Computed values

r²SCAN+U predicts that F₅Li₂Mn (C2/c, No. 15) has a rms displacement at 298 K (F, a) of 0.117 Å, a rms displacement at 298 K (F, b) of 0.105 Å and a rms displacement at 298 K (F, c) of 0.118 Å.
PBEsol gives Ag₂Cl₆KY (R3̄, No. 148) a calculated smallest direct gap of 3.170 eV.
r2SCAN predicts that L10 FeNi has a plasma frequency of 7.41 eV, a rms Fermi velocity of 6.20 ×10⁵ m/s, a resistivity times mean free path of 6.51 ×10⁻¹⁶ Ω m², a lowest plasma frequency of 7.18 eV, a highest plasma frequency of 7.52 eV and a resistivity times mean free path along best axis of 6.12 ×10⁻¹⁶ Ω m².
r2SCAN gives the (10-11) surface of Mn2B5 (P63/mmc) (no spin) a work function of 4.9 eV.